Simulation summary

compound, method, remark, thermal diffusivity at 300 K [mm²/s]
"amorphous Bi2O3-WO3 (49.6 mol% WO3, balance Bi2O3)", r2SCAN+rVV10, a learned potential made the glass; the cells have voids; this method failed its lab check; its conductivities tend to be low, 0.220